DFT results

formula & symmetry & case & method & calculated smallest direct gap [eV] \\
\hline
ScSbSe$_3$ & P2$_1$/m & +0.8% (001) biaxial strain & r2SCAN+D3(BJ) & 1.072 \\